Simulation summary

According to r²SCAN shifted to the HSE06 gap, Ba3Cu2O5 [Immm] has a calculated offset of the absorption onset above the band gap of 0.50 eV, a direct optical absorption onset E_onset at 10 μm⁻¹ of 2.78 eV, a linear absorption coefficient (direct transitions, 589 nm) of 0.00 per μm and a limiting efficiency of a 0.5-micrometre-thick solar cell based on the direct absorption spectrum of 5.9 %.

At the r²SCAN+rVV10 shifted to the HSE06 gap level, K₂Li₂Te₄U [C2/m, #12] shows a calculated offset of the absorption onset above the band gap of 0.19 eV, a direct optical absorption onset E_onset at 10 μm⁻¹ of 2.73 eV, a linear absorption coefficient (direct transitions, 589 nm) of 1.2 per μm and a limiting efficiency of a 0.5-micrometre-thick solar cell based on the direct absorption spectrum of 16.6 %.

According to r²SCAN+U+rVV10 shifted to the HSE06 gap, Cl₆Cs₂V [I4/mmm, #139] has a calculated offset of the absorption onset above the band gap of 0.29 eV, a direct optical absorption onset E_onset at 10 μm⁻¹ of 3.28 eV, a linear absorption coefficient (direct transitions, 589 nm) of 0.00 per μm and a limiting efficiency of a 0.5-micrometre-thick solar cell based on the direct absorption spectrum of 5.8 %.

At the r²SCAN+rVV10 shifted to the HSE06 gap level, Ba₃NP [Pmc2₁, #26] shows a calculated offset of the absorption onset above the band gap of 0.15 eV, a direct optical absorption onset E_onset at 10 μm⁻¹ of 2.59 eV, a linear absorption coefficient (direct transitions, 589 nm) of 2.3 per μm and a limiting efficiency of a 0.5-micrometre-thick solar cell based on the direct absorption spectrum of 23.7 %.

According to r²SCAN+U shifted to the HSE06 gap, CrHfO₆Sn [P-31c, #163] has a calculated offset of the absorption onset above the band gap of 0.17 eV, a direct optical absorption onset E_onset at 10 μm⁻¹ of 2.27 eV, a linear absorption coefficient (direct transitions, 589 nm) of 0.00 per μm and a limiting efficiency of a 0.5-micrometre-thick solar cell based on the direct absorption spectrum of 17.3 %.

According to r²SCAN+U shifted to the HSE06 gap, BaCr(PO4)2 [P-3] has a calculated offset of the absorption onset above the band gap of 0.14 eV, a direct optical absorption onset E_onset at 10 μm⁻¹ of 2.24 eV, a linear absorption coefficient (direct transitions, 589 nm) of 0.00 per μm and a limiting efficiency of a 0.5-micrometre-thick solar cell based on the direct absorption spectrum of 18.0 %.

At the r²SCAN+U shifted to the HSE06 gap level, CoCs₂NpO₆ [I4/mmm, #139] shows a calculated offset of the absorption onset above the band gap of 0.62 eV, a direct optical absorption onset E_onset at 10 μm⁻¹ of 2.69 eV, a linear absorption coefficient (direct transitions, 589 nm) of 0.011 per μm and a limiting efficiency of a 0.5-micrometre-thick solar cell based on the direct absorption spectrum of 7.9 %.

According to r²SCAN shifted to the HSE06 gap, F₆MgSb [R-3, #148] has a calculated offset of the absorption onset above the band gap of 0.41 eV, a direct optical absorption onset E_onset at 10 μm⁻¹ of 1.70 eV, a linear absorption coefficient (direct transitions, 589 nm) of 0.20 per μm and a limiting efficiency of a 0.5-micrometre-thick solar cell based on the direct absorption spectrum of 8.4 %.

According to r²SCAN+U+rVV10 shifted to the HSE06 gap, Rb2VCl6 [Immm] has a calculated offset of the absorption onset above the band gap of 0.38 eV, a direct optical absorption onset E_onset at 10 μm⁻¹ of 3.22 eV, a linear absorption coefficient (direct transitions, 589 nm) of 0.00 per μm and a limiting efficiency of a 0.5-micrometre-thick solar cell based on the direct absorption spectrum of 6.3 %.

At the r²SCAN+rVV10 shifted to the HSE06 gap level, C12H15N5O5 [P-1] shows a calculated offset of the absorption onset above the band gap of 0.06 eV, a direct optical absorption onset E_onset at 10 μm⁻¹ of 2.79 eV, a linear absorption coefficient (direct transitions, 589 nm) of 0.00 per μm and a limiting efficiency of a 0.5-micrometre-thick solar cell based on the direct absorption spectrum of 6.0 %.

According to r²SCAN+rVV10 shifted to the HSE06 gap, Bi₂CdS₄ [C2/m, #12] has a calculated offset of the absorption onset above the band gap of 0.33 eV, a direct optical absorption onset E_onset at 10 μm⁻¹ of 2.62 eV, a linear absorption coefficient (direct transitions, 589 nm) of 0.00 per μm and a limiting efficiency of a 0.5-micrometre-thick solar cell based on the direct absorption spectrum of 14.9 %.

At the r²SCAN+rVV10 shifted to the HSE06 gap level, Cl₄I₂TiTl₂ [I4/mmm, #139] shows a calculated offset of the absorption onset above the band gap of 0.40 eV, a direct optical absorption onset E_onset at 10 μm⁻¹ of 2.54 eV, a linear absorption coefficient (direct transitions, 589 nm) of 0.062 per μm and a limiting efficiency of a 0.5-micrometre-thick solar cell based on the direct absorption spectrum of 14.2 %.

At the r²SCAN+rVV10 shifted to the HSE06 gap level, OPSbSr₄ [I4mm, #107] shows a calculated offset of the absorption onset above the band gap of 0.05 eV, a direct optical absorption onset E_onset at 10 μm⁻¹ of 2.72 eV, a linear absorption coefficient (direct transitions, 589 nm) of 4.6 per μm and a limiting efficiency of a 0.5-micrometre-thick solar cell based on the direct absorption spectrum of 25.3 %.

At the r²SCAN+rVV10 shifted to the HSE06 gap level, C11H9CuIN3O [P-1] shows a calculated offset of the absorption onset above the band gap of 0.04 eV, a direct optical absorption onset E_onset at 10 μm⁻¹ of 3.71 eV, a linear absorption coefficient (direct transitions, 589 nm) of 0.00 per μm and a limiting efficiency of a 0.5-micrometre-thick solar cell based on the direct absorption spectrum of 7.3 %.

According to r²SCAN+rVV10 shifted to the HSE06 gap, GeMnNa₂Se₄ [I-4, #82] has a calculated offset of the absorption onset above the band gap of 0.16 eV, a direct optical absorption onset E_onset at 10 μm⁻¹ of 3.12 eV, a linear absorption coefficient (direct transitions, 589 nm) of 0.00 per μm and a limiting efficiency of a 0.5-micrometre-thick solar cell based on the direct absorption spectrum of 12.6 %.

According to r²SCAN shifted to the HSE06 gap, CaHfLi₂Se₄ [P2/m, #10] has a calculated offset of the absorption onset above the band gap of 0.18 eV, a direct optical absorption onset E_onset at 10 μm⁻¹ of 3.13 eV, a linear absorption coefficient (direct transitions, 589 nm) of 1.9 per μm and a limiting efficiency of a 0.5-micrometre-thick solar cell based on the direct absorption spectrum of 22.9 %.